Formula & Space group & System & Method & Remark & Result \\
\hline
Cu2CdSnTeS3 & I-42m & random alloy & r2SCAN+rVV10 & - & alloy mixing energy E$_{mix}$ 26.3 meV/atom; regular-solution coefficient of the mixing energy 0.280 eV per shared site; density ρ 5.28 g/cm3; relative volume deviation from Vegard's law -0.2 % \\
monoclinic C$_9$H$_{16}$O$_5$ & P2$_1$, #4 & - & r2SCAN+rVV10 & - & E$_f$ -0.41 eV atom⁻¹ \\
orthorhombic disilicon dinitride oxide (Si$_2$ON$_2$) & Cmc2$_1$, #36 & Au$_{i}$ & DD-RSH-CAM & further charges may be stable & full width at half maximum of the emission band at 300 K for hole capture at charge 0 0.68 eV \\
orthorhombic LaPtGaSi & Cmcm, #63 & - & r2SCAN & - & ω$_p$ 4.69 eV; rms Fermi velocity ⟨v_F²⟩^(1/2) 6.59 ×10⁵ m/s; ρλ 15.5 ×10⁻¹⁶ Ω m²; minimum plasma frequency 2.55 eV; ħω_p (max) 5.71 eV; electrical resistivity times electron mean free path (ρ·λ) for transport along the best axis 10.7 ×10⁻¹⁶ Ω m² \\
orthorhombic ordered Mg$_{0.5}$Hg$_{0.5}$Te & Pmn2$_1$, #31 & - & HISS & - & average electron effective mass 0.11 mₑ \\
cubic Zr$_4$CN$_3$ & Pm-3m, #221 & - & r2SCAN & - & density of states at the Fermi level 0.29 per eV per atom \\
BiMg2GaO6 & R3 & - & r2SCAN & - & highest thickness-shear piezoelectric coupling K² 2.3 %; largest effective transverse piezoelectric coefficient of a clamped film 0.49 C m⁻²; max. energy harvesting FoM 2.1 GPa \\
tetragonal Na$_2$CdTiO$_4$ & I-4, #82 & - & N12-SX & - & calculated smallest direct gap 5.048 eV \\